crystal & space group & method & result \\
\hline
TiMo4In & F-43m & MS-B86bl & volume of the unit cell (Z = 4) 411.9 Å³ \\
cubic Ru$_2$NbTi & Fm$\bar{3}$m & SevenNet-l3i5 (machine-learned potential) & volume of the unit cell 247.6 Å³; number of atoms in the cell 16; volume per atom 15.47 Å³ \\
tetragonal Pt$_4$Ni$_5$Co$_{10}$Ge & P4/mmm & r2SCAN & volume of the unit cell 238.4 Å³; number of atoms in the cell 20 \\
InS & C2/m & rev-vdW-DF2 & volume of the unit cell 630.2 Å³; number of formula units Z 12 \\